crystal, symmetry, theory, calculated Eg^dir − Eg (DD-RSH-CAM) [eV]
tetragonal MgS, P4₂/mmc, DD-RSH-CAM, 0.20
monoclinic ZrSnO₄, P2/c, DD-RSH-CAM with spin-orbit coupling, 0.06
rhombohedral Sc₂Te₃, R3̄m, DD-RSH-CAM with spin-orbit coupling, 0.90
tetragonal LaAg₅F₈, I4̄m2, DD-RSH-CAM with spin-orbit coupling, 0.19
trigonal BaSrV₄N₈, P3̄1m, DD-RSH-CAM with spin-orbit coupling, 0.11
monoclinic ScGaO₃, C2/m, DD-RSH-CAM with spin-orbit coupling, 0.00
trigonal YAgTe₂, P3m1, DD-RSH-CAM with spin-orbit coupling, 0.81
rhombohedral GaSiTe, R3̄m, DD-RSH-CAM with spin-orbit coupling, 0.39
trigonal Cd₃Nb₆O₁₁, P3̄m1, DD-RSH-CAM with spin-orbit coupling, 0.23
rhombohedral MgNiF₆, R3̄, DD-RSH-CAM, 0.21
monoclinic PtP₂S₆, C2/m, DD-RSH-CAM with spin-orbit coupling, 0.22
stannite Cu₂ZnSiTe₄, I4̄2m, DD-RSH-CAM with spin-orbit coupling, 0.10